Compound & Symmetry & Case & Functional & Result \\
\hline
BaCe₂O₄ & Pnma & - & r2SCAN meta-GGA & G 45 GPa; E-modulus 117 GPa \\
Na2ZnSiO4 & Pc & electrons & r2SCAN with spin–orbit coupling & thermopower at 600 K for a doping level of 1e+18 cm⁻³ -477 μV K⁻¹; thermopower at 600 K for a doping level of 1e+19 cm⁻³ -282 μV K⁻¹; thermopower at 600 K for a doping level of 1e+20 cm⁻³ -112 μV K⁻¹ \\
AlLa & Cmcm & - & r2SCAN meta-GGA & interband part of Im ε(ω) at a photon energy of 0.5 eV 56; interband part of Im ε(ω) at a photon energy of 0.75 eV 54; interband part of Im ε(ω) at a photon energy of 1 eV 52; interband part of Im ε(ω) at a photon energy of 1.25 eV 41; interband part of Im ε(ω) at a photon energy of 1.5 eV 29; interband part of Im ε(ω) at a photon energy of 2 eV 26 \\
CsAcTe4 & P4/nbm & - & r2SCAN+rVV10 & average atomic basin volume of cesium from Bader analysis 41.2 Å3; average atomic basin volume of actinium from Bader analysis 26.6 Å3; average atomic basin volume of tellurium from Bader analysis 43.5 Å3 \\